Computed values

compound & space group & theory & result \\
\hline
Pd2Si3 & P6_3/mmc, No. 194 & LDA & unit cell volume 153.6 Å³; number of atoms in the cell 10 \\
δ-Ga3Ni5 & - & r2SCAN & unit cell volume 184.2 Å³; number of atoms in the cell 16; volume per atom 11.51 Å³ \\
GaSiO2N & C2/m & r2SCAN & unit cell volume (Z = 4) 188.0 Å³ \\
AgPt & P4/mmm & LDA & unit cell volume (2 atoms) 30.63 Å³; volume per atom 15.31 Å³ \\
Tl2Mg3Te4 & Ibam & r2SCAN+rVV10 & unit cell volume 1198 Å³; number of formula units Z 4; volume per atom 33.27 Å³ \\
CoMo7 & Im-3m, No. 229 & PBEsol & unit cell volume 236.6 Å³; number of atoms in the cell 16; volume per atom 14.79 Å³ \\
Mo6W4TiZr & C2/m, No. 12 & PBEsol & unit cell volume 379.2 Å³; number of formula units Z 2 \\
CoRu5 & P-6m2, No. 187 & PBEsol & unit cell volume 77.35 Å³; number of formula units Z 1 \\
LuBaLiS3 & C2/m, No. 12 & r2SCAN & unit cell volume 563.8 Å³; number of atoms in the cell 24 \\
CoNi2 & C2/m & PET-OMat-S (machine-learned potential) & unit cell volume 129.3 Å³; number of formula units Z 4 \\
GaPd4La2Sb3 & P-4m2, No. 115 & r2SCAN & unit cell volume 219.6 Å³; number of formula units Z 1 \\
KMo3S3 & P63/m & LDA & unit cell volume 273.6 Å³; number of atoms in the cell 14 \\